{"formula": "Ca3Mg2Cu2As4", "sg": "P-3m1", "xc": "PBE0", "cell volume V [Å³]": 235.3, "number of formula units Z": 1}
{"formula": "Tl2Sc7N6", "sg": "P63/mmc", "xc": "r2SCAN+rVV10", "unit cell volume [Å³]": 413.1, "number of formula units Z": 2}
{"formula": "red bronze KMo3O9", "xc": "r2SCANh", "unit cell volume (52 atoms) [Å³]": 712.4}
{"formula": "CsRbH2Br2Cl2", "sg": "C2", "xc": "r2SCAN", "cell volume V [Å³]": 495.6, "number of formula units Z": 2}
{"formula": "kesterite-type Cu2MgSnS4", "xc": "WC", "unit-cell volume [Å³]": 329.6, "number of atoms in the cell": 16, "volume per atom [Å³]": 20.60}
{"formula": "cubic perovskite BaGeO3", "xc": "PBE", "volume of the conventional unit cell [Å³]": 63.15, "number of formula units Z": 1}
{"formula": "Bi2Sb4O8Se", "sg": "P-1", "xc": "r2SCAN", "unit-cell volume [Å³]": 292.3, "number of formula units Z": 1}
{"formula": "GaAlN2", "sg": "Pmn21", "xc": "MACE-MPA-0 (machine-learned potential)", "volume of the unit cell [Å³]": 89.46, "number of formula units Z": 2}
{"formula": "In2Ga2AlP5", "sg": "Imm2", "xc": "PBEsol", "unit cell volume [Å³]": 442.7, "number of atoms in the cell": 20}
{"formula": "Rh8Ge", "sg": "I4/mmm", "xc": "HSE12", "cell volume (18 atoms) [Å³]": 243.0}
{"formula": "Lu4PN3", "sg": "Pm-3m", "xc": "PET-MAD-S 1.6 (machine-learned potential)", "cell volume [Å³]": 122.2, "number of atoms in the cell": 8, "volume per atom [Å³]": 15.27}
{"formula": "MgV2F6", "sg": "C2/m", "xc": "r2SCAN+D3(BJ)", "remark": "not the ground state", "conventional cell volume [Å³]": 218.6, "number of formula units Z": 2, "volume per atom [Å³]": 12.15}
{"formula": "BaIn2Te4", "sg": "Cccm", "xc": "r2SCAN", "volume of the conventional unit cell [Å³]": 1093, "number of atoms in the cell": 28}
{"formula": "K2PbCl4", "sg": "C2/m", "xc": "PBEsol", "volume of the conventional unit cell (14 atoms) [Å³]": 426.8}
{"formula": "Zn5TeS4", "sg": "I-4m2", "xc": "r2SCAN+rVV10", "cell volume [Å³]": 418.8, "number of formula units Z": 2}
{"formula": "GeSiSe4", "sg": "I-4", "xc": "r2SCAN+rVV10", "volume of the conventional unit cell [Å³]": 315.5, "number of formula units Z": 2}